Simulation summary

Ca2Mg7Hg2 (Ibam)
functional: DFT-r2SCAN
unit cell volume (44 atoms): 1088 Å³